First-principles data

Compound	Symmetry	Theory	Result
C20H20MnN2O8	P-1	r2SCAN+rVV10	quadrupole coupling size (Mn) 12.3 MHz; highest NQR line (Mn) 3.51 MHz
KSb(SO4)2	P21/c	DFT (r2SCAN)	quadrupole coupling size (Sb) 388 MHz; highest NQR line (Sb) 116 MHz
Sn4NiCa	Cmcm	DFT (r2SCAN)	quadrupole coupling size (Ni) 3.11 MHz; highest NQR line (Ni) 1.56 MHz
Au2KCs3H6	P-3m1	r2SCAN+rVV10	quadrupole coupling size (H) 0.063 MHz; highest NQR line (H) 0.050 MHz